r²SCANh predicts that tetragonal TiHfPb2O6 (space group P4mm) has a net magnetic moment of 0.00 μB/formula unit. LAK gives lepidocrocite (HFeO2) (space group Cmcm) (remark: not the ground state) a total spin moment of 5.0 μB per formula unit. r²SCAN+rVV10 predicts that orthorhombic MoBiO4 (space group Cmcm) has a net magnetic moment of 0.00 μB/formula unit. r²SCAN gives SrCuMgGaS4 (space group P31) a total spin moment per formula unit of 0.00 μB.